Computed values

compound, symmetry, method, result
Sr2AuIn3, Cm, r2SCAN meta-GGA, elastic stiffness constant C44 29.5 GPa; elastic stiffness constant C55 22.8 GPa; elastic stiffness constant C66 28.8 GPa; elastic stiffness constant C15 1.8 GPa; elastic stiffness constant C25 8.0 GPa; elastic stiffness constant C35 -0.6 GPa
LiFeGeO4, Imma, r²SCAN+U, elastic stiffness constant C44 100 GPa; elastic stiffness constant C55 107 GPa; elastic stiffness constant C66 55.4 GPa
ScNi2B, P6_222, r2SCAN meta-GGA, elastic stiffness constant C11 265 GPa; elastic stiffness constant C12 124 GPa; elastic stiffness constant C13 133 GPa; elastic stiffness constant C33 212 GPa; elastic stiffness constant C44 66.2 GPa
C6H6CdN4O4, P-1, r²SCAN+rVV10, elastic stiffness constant C45 -0.6 GPa; elastic stiffness constant C46 0.4 GPa; elastic stiffness constant C56 0.0 GPa
Ca2Ni4GaP3, P-4m2, r2SCAN meta-GGA, elastic stiffness constant C11 200 GPa; elastic stiffness constant C12 63.4 GPa; elastic stiffness constant C13 103 GPa; elastic stiffness constant C33 190 GPa; elastic stiffness constant C44 73.6 GPa; elastic stiffness constant C66 50.3 GPa
Ba2AuGa3Al4, P-4m2, r2SCAN meta-GGA, elastic stiffness constant C11 98.5 GPa; elastic stiffness constant C12 29.8 GPa; elastic stiffness constant C13 44.9 GPa; elastic stiffness constant C33 92.7 GPa; elastic stiffness constant C44 29.0 GPa; elastic stiffness constant C66 35.3 GPa
Ca2NbVO6, P-1, r²SCAN+U, elastic stiffness constant C44 83.1 GPa; elastic stiffness constant C55 83.8 GPa; elastic stiffness constant C66 125 GPa; elastic stiffness constant C14 10.1 GPa; elastic stiffness constant C15 -6.0 GPa; elastic stiffness constant C16 3.8 GPa
SrCaCu, C2/m, r2SCAN meta-GGA, elastic stiffness constant C44 15.3 GPa; elastic stiffness constant C55 12.5 GPa; elastic stiffness constant C66 13.7 GPa; elastic stiffness constant C15 -1.9 GPa; elastic stiffness constant C25 0.2 GPa; elastic stiffness constant C35 8.0 GPa
La8SiAs5, I-4, r²SCAN+rVV10, elastic stiffness constant C16 0.6 GPa
La3Pt2AuIn3, P-62m, r2SCAN meta-GGA, elastic stiffness constant C11 128 GPa; elastic stiffness constant C12 55.4 GPa; elastic stiffness constant C13 77.7 GPa; elastic stiffness constant C33 121 GPa; elastic stiffness constant C44 46.0 GPa
CaAg(SO4)2, P-1, r2SCAN meta-GGA, elastic stiffness constant C24 -5.7 GPa; elastic stiffness constant C25 -3.8 GPa; elastic stiffness constant C26 6.3 GPa; elastic stiffness constant C34 -19.9 GPa; elastic stiffness constant C35 -4.5 GPa; elastic stiffness constant C36 6.2 GPa
Zr13Fe2, P-1, r2SCAN meta-GGA, elastic stiffness constant C44 37.6 GPa; elastic stiffness constant C55 32.2 GPa; elastic stiffness constant C66 33.9 GPa; elastic stiffness constant C14 -0.3 GPa; elastic stiffness constant C15 -0.5 GPa; elastic stiffness constant C16 -9.7 GPa
La3Ru2In3, C2/m, r2SCAN meta-GGA, elastic stiffness constant C46 -1.5 GPa
FeTi3S6, R-3, r2SCAN meta-GGA, elastic stiffness constant C11 150 GPa; elastic stiffness constant C12 27.9 GPa; elastic stiffness constant C13 34.3 GPa; elastic stiffness constant C33 113 GPa; elastic stiffness constant C44 44.7 GPa; elastic stiffness constant C14 -1.3 GPa
CdCo(AsO4)(OH), Pnma, r²SCAN+U, elastic stiffness constant C44 43.4 GPa; elastic stiffness constant C55 40.9 GPa; elastic stiffness constant C66 25.2 GPa
NbMo2Ge6, C222, r2SCAN meta-GGA, elastic stiffness constant C44 116 GPa; elastic stiffness constant C55 117 GPa; elastic stiffness constant C66 118 GPa
Ca2BiCrO6, Cmc2_1, r²SCAN+U, elastic stiffness constant C11 143 GPa; elastic stiffness constant C12 30.6 GPa; elastic stiffness constant C13 53.7 GPa; elastic stiffness constant C22 91.0 GPa; elastic stiffness constant C23 56.0 GPa; elastic stiffness constant C33 189 GPa
C22H22Cl2S2, P-1, r²SCAN+rVV10, elastic stiffness constant C45 1.4 GPa; elastic stiffness constant C46 -1.2 GPa; elastic stiffness constant C56 -3.0 GPa
Sn4TeSeS2, P2/m, r²SCAN+rVV10, elastic stiffness constant C46 22.5 GPa
Mg2Ag4ZnGa2, C2/m, r2SCAN meta-GGA, elastic stiffness constant C44 35.8 GPa; elastic stiffness constant C55 18.2 GPa; elastic stiffness constant C66 32.6 GPa; elastic stiffness constant C15 5.1 GPa; elastic stiffness constant C25 -1.4 GPa; elastic stiffness constant C35 5.6 GPa
C6H6As2Cl4N2, P-1, r²SCAN+rVV10, elastic stiffness constant C45 0.1 GPa; elastic stiffness constant C46 0.8 GPa; elastic stiffness constant C56 -1.7 GPa
Eu2TiO5, Pnma, r2SCAN meta-GGA, elastic stiffness constant C44 85.2 GPa; elastic stiffness constant C55 50.6 GPa; elastic stiffness constant C66 67.6 GPa
Ag2CdSnSe3S, Cm, r²SCAN+rVV10, elastic stiffness constant C46 -0.2 GPa
La3Ir4Ga2, C2/m, r2SCAN meta-GGA, elastic stiffness constant C11 147 GPa; elastic stiffness constant C12 94.9 GPa; elastic stiffness constant C13 98.7 GPa; elastic stiffness constant C22 172 GPa; elastic stiffness constant C23 87.7 GPa; elastic stiffness constant C33 152 GPa